Simulation summary

When HfO2 with a crystalline Ni3Al overlayer, with 7 interfacial O atoms per nm² is calculated with r2SCAN with HSE06 band edges (remark: a learned potential made the glass; doubtful), the hole barrier is 2.95 eV.
We ran DFT (r2SCAN) on trigonal lanthanum gallium aluminum oxide La3Ga2AlO9 [P-3m1, trigonal] (remark: has imaginary modes; without LO-TO splitting) and found that its highest zone-center phonon is 791 cm⁻¹.
We ran the study of doping limits (r2SCAN+rVV10, against HSE06's band edges) on monoclinic Hg4S3Se [C2, monoclinic] and found that its p-type doping limit above the valence-band top is 0.11 eV and its n-type doping limit below the conduction-band bottom is 0.15 eV.
We ran rSCAN on tetragonal Mn-Au-In compound MnAuIn [I4mm, tetragonal] and found that its density of states within about 0.2 eV of the Fermi level is 0.377 states/eV per atom, its mean Fermi velocity is 7.330 10⁵ m/s, its spin polarisation near the Fermi level is -32.83 % and its largest spin moment on one atom is 3.825 μB.
When orthorhombic V-W-Al compound VWAl [Cmcm, orthorhombic] is calculated with DFT (r2SCAN), the volume is 14 Å³ per atom.
We ran DFT (r2SCAN) on TiCoGe [P4/nmm] and found that its volume is 14 Å³ per atom.
When K2MnP2O7 [P21/c] is calculated with r2SCAN+U, the distance to the next valence band of its spin is 0.00 eV.
We ran r2SCAN+rVV10 shifted to the HSE06 gap on rhombohedral Cs-K-Li-Bi compound CsKLiBi [R3m, rhombohedral] and found that its refractive index at 589 nm (across c) is 3.42 and its refractive index at 589 nm (along c) is 2.83.
We ran DFT (r2SCAN) on hexagonal Tb-Pt-In compound TbPtIn [P-62m, hexagonal] and found that its states at Fermi level with spin-orbit coupling is 0.75 per eV per atom.
When monoclinic C12H12Br2N8 [C2/c, monoclinic] is calculated with r2SCAN+rVV10, the mean Bader basin volume (C) is 9.5 Å³, the mean Bader basin volume (H) is 6.3 Å³, the mean Bader basin volume (N) is 12.8 Å³ and the mean Bader basin volume (Br) is 37.2 Å³.
We ran r2SCAN+rVV10 on orthorhombic SrHfO3(010) with a hexagonal AuSn(10-10) overlayer and found that its shortest distance across is 2.18 Å and its interface dipole is 1.28 eV.
When tetragonal Ta-Nb compound TaNb4 [I4/mmm, tetragonal] is calculated with DFT (r2SCAN), the volume is 18 Å³ per atom.